Simulation summary

As4 Cd1 In4 Se1 in R3m, no. 160
functional: HSE06+SOC
Seebeck coefficient S (undoped, DOS scattering, 300 K): -569 μV/K
Seebeck coefficient S (undoped, DOS scattering, 600 K): -274 μV/K
Seebeck coefficient S (undoped, DOS scattering, 900 K): -180 μV/K

CaZnSbF in P4/nmm
functional: HSE06+SOC
Seebeck coefficient S (undoped, DOS scattering, 600 K): -555 μV/K
Seebeck coefficient S (undoped, DOS scattering, 900 K): -403 μV/K

zirconium triselenide in P2₁/m, no. 11
functional: r2SCAN+SOC
remark: The undoped crystal's own electrons and holes change the coefficient by 10 μV/K or more up to 10¹⁸ per cm³ at 600 K and up to 10¹⁹ at 900 K, and the second set's often at heavier doping and lower temperature too. Those values, of which some even have their sign reversed, hang on the gap, and on giving electrons and holes the same relaxation time. r2SCAN usually makes a gap too narrow. HSE06 gives these bands a gap of 0.93 eV
Seebeck coefficient S (undoped, DOS scattering, 300 K): -28 μV/K
Seebeck coefficient S (undoped, DOS scattering, 600 K): -143 μV/K
Seebeck coefficient S (undoped, DOS scattering, 900 K): -160 μV/K

Bi1 Ga1 Hf2 Ni2 in I4̄2d, no. 122
functional: HSE06+SOC
Seebeck coefficient S (undoped, DOS scattering, 300 K): -587 μV/K
Seebeck coefficient S (undoped, DOS scattering, 600 K): -295 μV/K
Seebeck coefficient S (undoped, DOS scattering, 900 K): -202 μV/K

As4 Hf1 Ni3 Pd1 Zr2 in Pm, no. 6
functional: HSE06+SOC
Seebeck coefficient S (undoped, DOS scattering, 300 K): -3 μV/K
Seebeck coefficient S (undoped, DOS scattering, 600 K): 3 μV/K
Seebeck coefficient S (undoped, DOS scattering, 900 K): 10 μV/K

Na3As-type sodium antimonide
functional: HSE06+SOC
Seebeck coefficient S (undoped, DOS scattering, 600 K): -708 μV/K
Seebeck coefficient S (undoped, DOS scattering, 900 K): -463 μV/K

Ba3Mg2Cu2Sb4 in P-3m1
functional: r2SCAN+SOC
remark: The undoped crystal's own electrons and holes change the coefficient by 10 μV/K or more up to 10¹⁹ per cm³ at 600 K and up to 10¹⁹ at 900 K, and the second set's often at heavier doping and lower temperature too. Those values hang on the gap, and on giving electrons and holes the same relaxation time. r2SCAN usually makes a gap too narrow. HSE06 gives these bands a gap of 0.56 eV
Seebeck coefficient S (undoped, DOS scattering, 300 K): 465 μV/K
Seebeck coefficient S (undoped, DOS scattering, 600 K): 241 μV/K
Seebeck coefficient S (undoped, DOS scattering, 900 K): 168 μV/K

PtAu2F6 in P21/c
functional: HSE06+SOC
Seebeck coefficient S (undoped, DOS scattering, 900 K): 125 μV/K

Cd1 Li2 Sn1 in F4̄3m, no. 216
functional: HSE06+SOC
Seebeck coefficient S (undoped, DOS scattering, 300 K): 51 μV/K
Seebeck coefficient S (undoped, DOS scattering, 600 K): 76 μV/K
Seebeck coefficient S (undoped, DOS scattering, 900 K): 81 μV/K

As7 Ga8 N1 in F4̄3m, no. 216
functional: r2SCAN+SOC
remark: The undoped crystal's own electrons and holes change the coefficient by 10 μV/K or more up to 10²⁰ per cm³ at 300 K, up to 10²⁰ at 600 K and up to 10²⁰ at 900 K, and the second set's often at heavier doping and lower temperature too. Those values, of which some even have their sign reversed, hang on the overlap, and on giving electrons and holes the same relaxation time. r2SCAN can close a real gap. HSE06 gives these bands no gap
Seebeck coefficient S (undoped, DOS scattering, 300 K): -62 μV/K
Seebeck coefficient S (undoped, DOS scattering, 600 K): -91 μV/K
Seebeck coefficient S (undoped, DOS scattering, 900 K): -90 μV/K

Fe3C-type Pt₃Si
functional: r2SCAN+SOC
remark: The undoped crystal's own electrons and holes change the coefficient by 10 μV/K or more up to 10²¹ per cm³ at 300 K, up to 10²¹ at 600 K and up to 10²¹ at 900 K, and the second set's often at heavier doping and lower temperature too. Those values hang on the overlap, and on giving electrons and holes the same relaxation time
Seebeck coefficient S (undoped, DOS scattering, 300 K): 6 μV/K
Seebeck coefficient S (undoped, DOS scattering, 600 K): 2 μV/K
Seebeck coefficient S (undoped, DOS scattering, 900 K): -2 μV/K

P1 Ru1 Sb1 in Pmn2₁, no. 31
functional: r2SCAN+SOC
remark: The undoped crystal's own electrons and holes change the coefficient by 10 μV/K or more up to 10¹⁸ per cm³ at 300 K, up to 10²⁰ at 600 K and up to 10²⁰ at 900 K, and the second set's often at heavier doping and lower temperature too. Those values hang on the gap, and on giving electrons and holes the same relaxation time. r2SCAN usually makes a gap too narrow. HSE06 gives these bands a gap of 0.61 eV
Seebeck coefficient S (undoped, DOS scattering, 300 K): -90 μV/K
Seebeck coefficient S (undoped, DOS scattering, 600 K): -30 μV/K
Seebeck coefficient S (undoped, DOS scattering, 900 K): -30 μV/K

Be1 K4 P2 in R3̄m, no. 166
functional: r2SCAN+SOC
Seebeck coefficient S (undoped, DOS scattering, 900 K): -832 μV/K

As1 Cd1 Ge1 P1 in Cc, no. 9
functional: HSE06+SOC
Seebeck coefficient S (undoped, DOS scattering, 600 K): -882 μV/K
Seebeck coefficient S (undoped, DOS scattering, 900 K): -591 μV/K

cubic rubidium hexaiodostannate
functional: r2SCAN+SOC
remark: The undoped crystal's own electrons and holes change the coefficient by 10 μV/K or more up to 10¹⁹ per cm³ at 300 K, up to 10²⁰ at 600 K and up to 10²⁰ at 900 K, and the second set's often at heavier doping and lower temperature too. Those values, of which some even have their sign reversed, hang on the gap, and on giving electrons and holes the same relaxation time. r2SCAN usually makes a gap too narrow. HSE06 gives these bands a gap of 0.56 eV
Seebeck coefficient S (undoped, DOS scattering, 300 K): -263 μV/K
Seebeck coefficient S (undoped, DOS scattering, 600 K): -163 μV/K
Seebeck coefficient S (undoped, DOS scattering, 900 K): -128 μV/K

Pt1 S8 Ti3 in R3̄m, no. 166
functional: r2SCAN+SOC
remark: The undoped crystal's own electrons and holes change the coefficient by 10 μV/K or more up to 10¹⁹ per cm³ at 600 K and up to 10²⁰ at 900 K, and the second set's often at heavier doping and lower temperature too. Those values hang on the gap, and on giving electrons and holes the same relaxation time. r2SCAN usually makes a gap too narrow. HSE06 gives these bands a gap of 0.74 eV
Seebeck coefficient S (undoped, DOS scattering, 300 K): 234 μV/K
Seebeck coefficient S (undoped, DOS scattering, 600 K): 155 μV/K
Seebeck coefficient S (undoped, DOS scattering, 900 K): 123 μV/K

Cu1 S1 Sr1 Te2 Y1 in Cmcm, no. 63
functional: HSE06+SOC
Seebeck coefficient S (undoped, DOS scattering, 600 K): -273 μV/K
Seebeck coefficient S (undoped, DOS scattering, 900 K): -276 μV/K

K1 Nb1 S2 in P6₃/mmc, no. 194
functional: HSE06+SOC
Seebeck coefficient S (undoped, DOS scattering, 900 K): 610 μV/K

Ag3 Bi1 S3 in R3c, no. 161
functional: r2SCAN+SOC
remark: The undoped crystal's own electrons and holes change the coefficient by 10 μV/K or more up to 10¹⁸ per cm³ at 900 K, and the second set's often at heavier doping and lower temperature too. Those values hang on the gap, and on giving electrons and holes the same relaxation time. r2SCAN usually makes a gap too narrow. HSE06 gives these bands a gap of 1.28 eV
Seebeck coefficient S (undoped, DOS scattering, 600 K): 551 μV/K
Seebeck coefficient S (undoped, DOS scattering, 900 K): 400 μV/K

Cu2 O3 Sn1 in Imm2, no. 44
functional: r2SCAN+SOC
remark: The undoped crystal's own electrons and holes change the coefficient by 10 μV/K or more up to 10²¹ per cm³ at 300 K, up to 10²¹ at 600 K and up to 10²¹ at 900 K, and the second set's often at heavier doping and lower temperature too. Those values, of which some even have their sign reversed, hang on the overlap, and on giving electrons and holes the same relaxation time. r2SCAN can close a real gap. HSE06 gives these bands no gap
Seebeck coefficient S (undoped, DOS scattering, 300 K): 15 μV/K
Seebeck coefficient S (undoped, DOS scattering, 600 K): -30 μV/K
Seebeck coefficient S (undoped, DOS scattering, 900 K): -67 μV/K

La3Cu3Sb4 in I-43d
functional: HSE06+SOC
Seebeck coefficient S (undoped, DOS scattering, 300 K): -642 μV/K
Seebeck coefficient S (undoped, DOS scattering, 600 K): -348 μV/K
Seebeck coefficient S (undoped, DOS scattering, 900 K): -241 μV/K

S1 Sb2 Se2 in R3m, no. 160
functional: r2SCAN+SOC
remark: The undoped crystal's own electrons and holes change the coefficient by 10 μV/K or more up to 10¹⁸ per cm³ at 600 K and up to 10¹⁹ at 900 K, and the second set's often at heavier doping and lower temperature too. Those values hang on the gap, and on giving electrons and holes the same relaxation time. r2SCAN usually makes a gap too narrow. HSE06 gives these bands a gap of 0.55 eV
Seebeck coefficient S (undoped, DOS scattering, 300 K): -522 μV/K
Seebeck coefficient S (undoped, DOS scattering, 600 K): -320 μV/K
Seebeck coefficient S (undoped, DOS scattering, 900 K): -224 μV/K

P3 Tc2 in C2/m, no. 12
functional: HSE06+SOC
Seebeck coefficient S (undoped, DOS scattering, 300 K): 11 μV/K
Seebeck coefficient S (undoped, DOS scattering, 600 K): 11 μV/K
Seebeck coefficient S (undoped, DOS scattering, 900 K): 7 μV/K

In2Te3 in Imm2
functional: r2SCAN+SOC
remark: The undoped crystal's own electrons and holes change the coefficient by 10 μV/K or more up to 10¹⁸ per cm³ at 600 K and up to 10¹⁹ at 900 K, and the second set's often at heavier doping and lower temperature too. Those values, of which some even have their sign reversed, hang on the gap, and on giving electrons and holes the same relaxation time. r2SCAN usually makes a gap too narrow. HSE06 gives these bands a gap of 0.86 eV
Seebeck coefficient S (undoped, DOS scattering, 300 K): -917 μV/K
Seebeck coefficient S (undoped, DOS scattering, 600 K): -452 μV/K
Seebeck coefficient S (undoped, DOS scattering, 900 K): -303 μV/K